* Ti$_{2}$TaSn (Fm$\bar{3}$m): r2SCAN unit cell volume (16 atoms) 285.1 Å³